Crystal	Space group	Functional	Result
BaGa2GeSe6	P1	PBEsol	unit-cell volume (20 atoms) 522.6 Å³
tetragonal I₂Na₄O	I4/mmm, #139	r²SCAN	unit-cell volume (Z = 2) 342.7 Å³; volume per atom 24.48 Å³